EAM (force field) predicts that CuAl2-type Ta2Ni [I4/mcm, #140] has a volume of the unit cell (12 atoms) of 185.2 Å³.
RPBE+D3 gives Ga2SeS [P-3m1, #164] a unit cell volume (8 atoms) of 191.9 Å³.
r2SCAN gives LiV4C4 [I4/m, #87] a unit cell volume (18 atoms) of 182.9 Å³.
r2SCAN predicts that Li2TlRhF6 [C2/c, #15] has a unit-cell volume (40 atoms) of 535.6 Å³.
PBEsol gives TiWCo3Pt3 [P-4m2, #115] a cell volume of 106.7 Å³, a number of atoms in the cell of 8 and a volume per atom of 13.34 Å³.
r2SCAN predicts that Fe4NiGa2 [R-3m] has a unit cell volume (hexagonal axes, Z = 3) of 251.9 Å³.
r2SCAN predicts that Sc3TiAl4 [P4/mmm] has a unit cell volume of 147.3 Å³, a number of atoms in the cell of 8 and a volume per atom of 18.41 Å³.
rVV10 gives C22H24O4 [P-1, #2] (remark: doubtful: the cell isn't fully relaxed) a volume of the unit cell of 902.0 Å³, a number of formula units Z of 2 and a volume per atom of 9.020 Å³.
HISS gives CaRu2Ga5 [C2/m, #12] a unit cell volume of 273.8 Å³ and a number of atoms in the cell of 16.
r2SCAN predicts that ZrAu4 [Pnma, #62] has a unit cell volume (Z = 4) of 361.4 Å³.
r²SCAN+U predicts that Fe15O16 [P1, #1] has a conventional cell volume of 330.2 Å³, a number of formula units Z of 1 and a volume per atom of 10.65 Å³.
r2SCAN predicts that Be2(BO3)(NO3) [P1] has a unit-cell volume (Z = 3) of 320.7 Å³.